Computed values

cubic V-Re-Fe compound VReFe<sub>4</sub> (F-43m, no. 216), ε<sub>biax</sub> = -1% in the (001) plane; PBEsol+DMFT; Sommerfeld constant 53.694 mJ/(mol K²)
D022 niobium trialuminide (NbAl3); PBEsol+DMFT; Sommerfeld constant 1.712 mJ/(mol K²)
hexagonal Fe<sub>3</sub>GaSi<sub>2</sub> (iron gallium silicide) (P6/mmm, no. 191), ε<sub>biax</sub> = -0.8% in the (0001) plane; PBEsol+DMFT; Sommerfeld constant 99.66 mJ/(mol K²)
tetragonal Mo-Cr-Ir compound MoCrIr<sub>6</sub> (P4/mmm, no. 123), uniaxially strained by -4.5% along [100], zero transverse strain; PBEsol+DMFT; Sommerfeld constant 33.832 mJ/(mol K²)
TiIn3 (I4/mmm); PBEsol+DMFT; Sommerfeld constant 5.644 mJ/(mol K²)
hexagonal Ba<sub>2</sub>NiCuAs<sub>2</sub> (barium nickel copper arsenide) (P-6m2, no. 187); PBEsol+DMFT; Sommerfeld constant 6.252 mJ/(mol K²)
monoclinic VMoSn<sub>3</sub>Te<sub>10</sub> (vanadium molybdenum tin telluride) (Cm, no. 8); PBEsol+DMFT; Sommerfeld constant 35.33 mJ/(mol K²)
manganese aluminum boride MAB phase (Mn2AlB2); PBEsol+DMFT; Sommerfeld constant 19.965 mJ/(mol K²)
rhombohedral Y-Ru compound YRu (R-3m, no. 166); PBEsol+DMFT; Sommerfeld constant 4.296 mJ/(mol K²)
cubic Ti-Mo-Cu compound Ti<sub>2</sub>MoCu (Fm-3m, no. 225); PBEsol+DMFT; Sommerfeld constant 8.368 mJ/(mol K²)
tetragonal V-Pt-Al compound VPtAl<sub>2</sub> (P4/mmm, no. 123); PBEsol+DMFT; Sommerfeld constant 18.544 mJ/(mol K²)
orthorhombic Co-Rh-Pt compound CoRhPt<sub>4</sub> (Cmmm, no. 65), 1/1 superlattice; PBEsol+DMFT; Sommerfeld constant 74.46 mJ/(mol K²)
ordered CuS0.25Se0.25Te0.5 (P3m1), +2% (10-10) biaxial strain; PBEsol+DMFT; Sommerfeld constant 3.172 mJ/(mol K²)
tetragonal Pt-Ni-Cu compound Pt<sub>4</sub>NiCu<sub>3</sub> (P4/mmm, no. 123), under uniaxial strain of +1.5% in the [100] direction; PBEsol+DMFT; Sommerfeld constant 35.664 mJ/(mol K²)
D019 MoCo3 (P63/mmc), +1% biaxial strain in the (0001) plane; PBEsol+DMFT; Sommerfeld constant 16.640 mJ/(mol K²)
Y3PdGa2 (P4/mmm); PBEsol+DMFT; Sommerfeld constant 6.360 mJ/(mol K²)
monoclinic Pd-Ag-Au-Sn compound Pd<sub>6</sub>Ag<sub>3</sub>AuSn<sub>2</sub> (Cm, no. 8); PBEsol+DMFT; Sommerfeld constant 7.87 mJ/(mol K²)
V2GeN (P63/mmc), on the lattice of Ti2GeN; PBEsol+DMFT; Sommerfeld constant 13.064 mJ/(mol K²)
tetragonal Nb<sub>2</sub>VC<sub>3</sub> (niobium vanadium carbide) (P4/mmm, no. 123); PBEsol+DMFT; Sommerfeld constant 8.208 mJ/(mol K²)
cubic Pt-Pd-Ni compound PtPdNi<sub>4</sub> (F-43m, no. 216), with the lattice vectors of MnPdNi<sub>4</sub>; PBEsol+DMFT; Sommerfeld constant 126.36 mJ/(mol K²)
orthorhombic LaPdGe<sub>2</sub> (lanthanum palladium germanide) (Cmcm, no. 63), (001) facet, thickness t = 4.4 Å; PBEsol+DMFT; Sommerfeld constant 6.792 mJ/(mol K²)
orthorhombic Ta<sub>2</sub>Ti<sub>3</sub>C<sub>5</sub> (tantalum titanium carbide) (Immm, no. 71); PBEsol+DMFT; Sommerfeld constant 6.82 mJ/(mol K²)
Ba6Co2NiGe3 (Cm); PBEsol+DMFT; Sommerfeld constant 36.17 mJ/(mol K²)
orthorhombic Mn-Fe-Co-Ni compound MnFe<sub>2</sub>Co<sub>8</sub>Ni (Cmm2, no. 35); PBEsol+DMFT; Sommerfeld constant 133.9 mJ/(mol K²)